* tetragonal Pb4SnS5 (space group I4/mmm): GGA-PBEsol unit cell volume 506.2 Å³, number of formula units Z 2, volume per atom 25.31 Å³